Calculated properties

1. LaPd2Ga3 (space group P6/mmm): DFT-r2SCAN D_calc 8.42 g cm⁻³, N(EF) 0.39 per eV per atom
2. LuTiBi (space group I4/mmm, no. 139): DFT-r2SCAN D_calc 9.87 g cm⁻³, E_compound − E_competing phases 104 meV atom⁻¹, cohesive energy of the solid 4.27 eV atom⁻¹, N(EF) 0.43 per eV per atom
3. ScZrPt2 (space group Fm-3m, no. 225): DFT-r2SCAN D_calc 11.98 g cm⁻³, E_compound − E_competing phases 123 meV atom⁻¹, cohesive energy of the solid 6.41 eV atom⁻¹, N(EF) 0.83 per eV per atom
4. GdY2Zn3 (space group P-3m1, no. 164): DFT-r2SCAN D_calc 6.46 g cm⁻³, E_compound − E_competing phases 3 meV atom⁻¹, cohesive energy of the solid 3.15 eV atom⁻¹, N(EF) 0.72 per eV per atom